Formula, Space group, Theory, Volume [Å³ per atom]
tetragonal TiNbC2, P4/mmm, r2SCAN+rVV10, 10.7
tetragonal MnPt2, P4/mmm, r2SCAN, 14.8